DFT results

Q: What does r2SCAN+D4 give for the hafnium telluride Hf3Te2 (I4/mmm)?
A: The density ρ is 10.43 g/cm³, the E_compound − E_competing phases is -35 meV per atom and the D(EF) is 0.37 per eV per atom.

Task: estimate the HSE06 hybrid DFT result for the (100) facet of Ba2Sr2P2O (I4/mmm) (t_film = 4.8 Å).
Answer: conduction band minimum below the vacuum level 1.3 eV

Task: estimate the DFT (PBEsol) result for the tin silicide SnSi2 (I-4m2) (under biaxial strain of -2% in the (001) plane).
Answer: energy difference ΔE with respect to the unstrained lattice 7.889 meV per atom and average in-plane stress (tensile positive) -2.575 GPa

Q: What does r2SCAN+rVV10 give for amorphous Hf0.53Sr0.3Sc0.17O1.61 (remark: a learned potential made the glass; this method failed its lab check; its conductivities tend to be low)?
A: The thermal conductivity at 600 K from Allen-Feldman theory is 0.826 W m⁻¹ K⁻¹.

Q: What does r2SCAN with spin–orbit coupling give for electrons in C4H14CdCl4N2 (P21/c)?
A: The thermoelectric power (TEP) at 900 K with doping of 1e+18 per cubic centimetre is -623 μV/K, the thermoelectric power (TEP) at 900 K with doping of 1e+19 per cubic centimetre is -425 μV/K, the thermoelectric power (TEP) at 900 K with doping of 1e+20 per cubic centimetre is -230 μV/K and the thermoelectric power (TEP) at 900 K with doping of 1e+21 per cubic centimetre is -58 μV/K.

Q: What does HSE06 with spin–orbit coupling give for hole carriers in ZnAlAsS (R3m)?
A: The thermoelectric power (TEP) at 600 K with doping of 1e+18 per cubic centimetre is 549 μV/K, the thermoelectric power (TEP) at 600 K with doping of 1e+19 per cubic centimetre is 355 μV/K, the thermoelectric power (TEP) at 600 K with doping of 1e+20 per cubic centimetre is 189 μV/K and the thermoelectric power (TEP) at 600 K with doping of 1e+21 per cubic centimetre is 78 μV/K.

Task: estimate the r2SCAN meta-GGA result for the gadolinium aluminum oxide GdAlO3 (Imma) (remark: has imaginary modes).
Answer: minimum phonon frequency (negative if imaginary) -84 cm-1 and high-frequency edge of the phonon DOS 776 cm-1

Task: estimate the mBEEF result for intermetallic LaPtPd2Ga2 (Cmmm) (under biaxial strain of -2.4% in the (010) plane).
Answer: electronic density of states near the Fermi level (within about 0.2 eV) 0.459 states/eV per atom

Q: What does r2SCAN+rVV10 give for the rubidium chromium plutonium selenide Rb3Cr2PuSe6 (C2/m)?
A: The average volume per atom is 27 A^3/atom.

Task: estimate the r2SCAN meta-GGA result for Mn2TiSn (P4/mmm).
Answer: magnetization 0.89 T and spin polarisation at the Fermi level -33 %

Task: estimate the r2SCAN+U result for Ra2YMoO6 (Immm).
Answer: hole effective mass along c 2.5 m0, mh* along b 3.9 m0 and hole eff. mass (a direction) 5.2 m0

Q: What does r2SCAN+U give for the nickel scandium neptunium oxide NiSc2NpO8 (C2/m)?
A: The shortest Ni–O bond length is 1.88 Å, the shortest Np–O bond length is 1.90 Å and the shortest Sc–O bond length is 2.02 Å.

Task: estimate the r2SCAN+rVV10 result for the (111) surface of antiperovskite La3AlN (Pm-3m) (ending in half a plane of N over La3Al).
Answer: electron work function 3.2 eV

Task: estimate the r2SCAN with HSE06 band edges result for substitutional S on the O site in Sr4O(SeO3)Se2 (Pm) (1b (0.67, 0.5, 0.33)) (remark: further charges may be stable).
Answer: number of unpaired electrons per defect of charge +2 0.00, number of unpaired electrons per defect of charge +1 1 and number of unpaired electrons per defect of charge 0 0.00

Q: What does r2SCAN meta-GGA give for the calcium rhodium arsenide Ca3RhAs2 (Pnma)?
A: The average volume per atom is 24 A^3/atom.

Q: What does r2SCAN meta-GGA give for BaCaBiSbO6 (R3)?
A: The E_form is -2.2 eV per atom.